Calculated properties

MnPt₁₅Cu₄ intermetallic (No. 123) by r2SCAN meta-GGA -> states at the Fermi level per eV per atom of its element (Mn 3d) 0.22, states at the Fermi level per eV per atom of its element (Pt 5d) 0.77, states at the Fermi level per eV per atom of its element (Cu 3d) 0.27
C₁₀H₆CaN₄O₄ (No. 141) by r²SCAN+rVV10 -> exfoliation energy 29.4 meV/Å², exfoliation energy 50 meV/atom, layer ionisation energy 5.17 eV, layer electron affinity 1.96 eV, layer thickness between outermost nuclei 9.37 Å
Ba₂InSbSe₅ (No. 36), Cr-on-In substitution (Cr_{In}) by HSE06 hybrid DFT (remark: By its imaginary polar vibration the perfect crystal would distort at 0 K, and these numbers are for the undistorted form) -> transition level above valence band (+1/0) 0.22 eV, transition level below conduction band (+1/0) 1.26 eV, transition level above valence band (0/-1) 0.51 eV, transition level below conduction band (0/-1) 0.97 eV
DySBr (No. 59) by r²SCAN+rVV10 -> highest phonon frequency 346 cm-1, highest longitudinal phonon frequency at gamma 346 cm-1, mean phonon frequency 151 cm-1, Debye temperature of the mean phonon frequency 290 K, widest phonon gap 0 cm-1, zero point energy 28.1 meV/atom
cesium indium fluoride Cs₃InF₆ (No. 139) by DFT-LDA -> volume 21 Å³/atom
Pnma NiGe(001) on Pna21 CdP2(100) by r²SCAN+rVV10 -> shortest distance across 2.26 Å, interface dipole 0.650 eV
Cd₂Si₂P₃As (No. 5) by HSE06 hybrid DFT -> computed band gap 1.9 eV
D024 ZrPd₃ (No. 194), Mo as a dilute alloying solute by r2SCAN meta-GGA (remark: it replaces Zr; with a chemical potential of -2.91 eV for the replaced atom) -> heat of solution from its element 0.84 eV
yttrium gallium iodide YGaI (No. 164) by r²SCAN+rVV10 -> states at Fermi level with spin-orbit coupling 0.21 per eV per atom
iridium(001) coating on hafnium oxide (110) (polar orthorhombic hafnia type) by r²SCAN+rVV10 (remark: this method failed a lab check: a work of adhesion's change between two substrates) -> work of separation 2.20 J/m², work of adhesion (at most twice the metal's surface energy) 2.20 J/m², contact angle 112 degrees
rock-salt ScAs by HSE06+SOC -> undoped Seebeck coefficient with scattering by density of states (300 K) -2 μV/K, undoped Seebeck coefficient with scattering by density of states (600 K) -3 μV/K, undoped Seebeck coefficient with scattering by density of states (900 K) -4 μV/K
K₂GeTeS₂ (No. 12) by r²SCAN+rVV10 -> computed band gap 1.6 eV